crystal  symmetry  theory  remark  B/G  longitudinal speed of sound [km/s]  vt [km/s]  average sound velocity [km/s]  Debye temperature [K]  minimum lattice thermal conductivity κ_min [W/(m·K)]
Zr4InGe7  I-4m2  DFT-r2SCAN  metallic, and in good metals electrons carry most of the heat  1.53  5.42  3.20  3.55  398  0.93
AlAg₂SrS₄  I222  DFT-r2SCAN  metallic, and in good metals electrons carry most of the heat  2.51  4.48  2.29  2.56  274  0.65
CaCuBN  P4/nmm  DFT-r2SCAN  metallic, and in good metals electrons carry most of the heat  1.69  7.00  4.02  4.47  578  1.6
C₉H₁₆B₉CoP₂  P1̄  r²SCAN+rVV10  -  1.87  3.48  1.95  2.17  303  0.90